First-principles data

Q: What does r²SCAN+rVV10 give for C9H9Br2CuN2 (C2/m)?
A: The average Bader charge of N is -1.29 e, the average Bader charge of H is 0.11 e, the average Bader charge of Cu is 0.53 e, the average Bader charge of C is 0.25 e and the average Bader charge of Br is -0.61 e.

Q: What does r2SCAN meta-GGA give for Ga4Ir3 (R-3m)?
A: The average Bader charge of Ir is -1.03 e and the average Bader charge of Ga is 0.78 e.

Task: estimate the r2SCAN meta-GGA result for Sn4Ga (C2/m).
Answer: average Bader charge of Ga -0.01 e and average Bader charge of Sn 0.00 e

Q: What does r²SCAN+rVV10 give for Ba2SbBr (C2/c)?
A: The average Bader charge of Ba is 1.36 e, the average Bader charge of Sb is -1.85 e and the average Bader charge of Br is -0.87 e.

Q: What does r2SCAN meta-GGA give for MnPrB4 (Pbam)?
A: The average Bader charge of Pr is 1.60 e, the average Bader charge of Mn is 0.74 e and the average Bader charge of B is -0.59 e.

Task: estimate the r2SCAN meta-GGA result for Au5Ag4Mg (P4/mmm).
Answer: average Bader charge of Mg 1.64 e, average Bader charge of Ag 0.19 e and average Bader charge of Au -0.48 e

Q: What does r²SCAN+U+rVV10 give for InMnRbI4 (P21/m)?
A: The average Bader charge of Rb is 0.83 e, the average Bader charge of Mn is 1.13 e, the average Bader charge of In is 0.69 e and the average Bader charge of I is -0.66 e.

Task: estimate the r²SCAN+rVV10 result for CrTiTe4 (P2/m).
Answer: average Bader charge of Cr 0.96 e, average Bader charge of Ti 1.49 e and average Bader charge of Te -0.61 e

Task: estimate the r²SCAN+rVV10 result for C18H24N4O8S2 (P-1).
Answer: average Bader charge of C 0.18 e, average Bader charge of H 0.27 e, average Bader charge of O -1.38 e, average Bader charge of N -1.36 e and average Bader charge of S 3.39 e

Task: estimate the r²SCAN+rVV10 result for CrPSe3S (C2/m).
Answer: average Bader charge of Cr 1.28 e, average Bader charge of P 0.71 e, average Bader charge of Se -0.40 e and average Bader charge of S -0.78 e

Task: estimate the r²SCAN+rVV10 result for La5Sb3 (P63/mcm).
Answer: average Bader charge of La 1.10 e and average Bader charge of Sb -1.76 e

Q: What does r²SCAN+rVV10 give for Y4ScSe7 (Cm)?
A: The average Bader charge of Y is 1.92 e, the average Bader charge of Sc is 1.74 e and the average Bader charge of Se is -1.35 e.

Task: estimate the r2SCAN meta-GGA result for Al2Fe (Pnma).
Answer: average Bader charge of Fe -2.27 e and average Bader charge of Al 1.14 e

Q: What does r²SCAN+rVV10 give for BaSr3Pd (Cmmm)?
A: The average Bader charge of Ba is 0.56 e, the average Bader charge of Sr is 0.63 e and the average Bader charge of Pd is -2.46 e.

Task: estimate the r²SCAN+rVV10 result for ZrK2Br2Cl4 (C2/m).
Answer: average Bader charge of K 0.88 e, average Bader charge of Zr 2.40 e, average Bader charge of Br -0.66 e and average Bader charge of Cl -0.71 e

Q: What does r2SCAN meta-GGA give for AlIn2Hf5 (I4/mmm)?
A: The average Bader charge of Hf is 0.46 e, the average Bader charge of In is -0.78 e and the average Bader charge of Al is -0.76 e.

Task: estimate the r2SCAN meta-GGA result for AuPt8Ca3 (R3m).
Answer: average Bader charge of Ca 1.44 e, average Bader charge of Pt -0.51 e and average Bader charge of Au -0.19 e

Q: What does r2SCAN meta-GGA give for CuPtLaCa (F-43m)?
A: The average Bader charge of Ca is 1.33 e, the average Bader charge of La is 1.39 e, the average Bader charge of Pt is -1.82 e and the average Bader charge of Cu is -0.90 e.

Task: estimate the r2SCAN meta-GGA result for Ga4Ru5Zr (P4/mmm).
Answer: average Bader charge of Zr 1.55 e, average Bader charge of Ru -0.71 e and average Bader charge of Ga 0.51 e

Q: What does r²SCAN+rVV10 give for La8SiAs5 (I-4)?
A: The average Bader charge of La is 1.35 e, the average Bader charge of Si is -1.90 e and the average Bader charge of As is -1.78 e.

Q: What does r²SCAN+rVV10 give for C7H4N2O2 (P212121)?
A: The average Bader charge of C is 0.24 e, the average Bader charge of H is 0.13 e, the average Bader charge of O is -0.49 e and the average Bader charge of N is -0.61 e.

Task: estimate the r2SCAN meta-GGA result for Al2Cu7Ca3 (R-3m).
Answer: average Bader charge of Ca 1.32 e, average Bader charge of Cu -0.86 e and average Bader charge of Al 1.03 e

Task: estimate the r2SCAN meta-GGA result for Ni7Pt4 (P-1).
Answer: average Bader charge of Ni 0.28 e and average Bader charge of Pt -0.49 e

Q: What does r2SCAN meta-GGA give for SrCoPdGe2 (I-4m2)?
A: The average Bader charge of Sr is 1.40 e, the average Bader charge of Co is -0.02 e, the average Bader charge of Pd is -0.69 e and the average Bader charge of Ge is -0.34 e.